First-principles data

Heusler InCu2Ti [Fm-3m, #225] by PBEsol+DMFT → electronic heat capacity coefficient γ 5.396 mJ/(mol K²)
Zn5FeZr [P4/mmm, #123] by PBEsol+DMFT → electronic heat capacity coefficient γ 41.510 mJ/(mol K²)
TiSnSe2Te2 [P2/m] by PBEsol+DMFT → electronic heat capacity coefficient γ 4.614 mJ/(mol K²)
NiPdCo2 [I-4m2, #119] by PBEsol+DMFT → electronic heat capacity coefficient γ 149.88 mJ/(mol K²)
Sc3CoGa3Ge2 [P-62m] by PBEsol+DMFT → electronic heat capacity coefficient γ 6.480 mJ/(mol K²)
MoReSe4 [Cmm2, #35] by PBEsol+DMFT → electronic heat capacity coefficient γ 6.828 mJ/(mol K²)
Ta5Mn [Cmmm] by PBEsol+DMFT → electronic heat capacity coefficient γ 16.308 mJ/(mol K²)
Au2NiSc3 [P4/mmm, #123] by PBEsol+DMFT → electronic heat capacity coefficient γ 11.820 mJ/(mol K²)